First-principles data

| Compound | Symmetry | Method | Volume of the unit cell (hexagonal axes) [Å³] | Number of formula units Z |
|---|---|---|---|---|
| Al₂Ga₃P₅ | R3m | SevenNet-l3i5 (machine-learned potential) | 623.6 | 3 |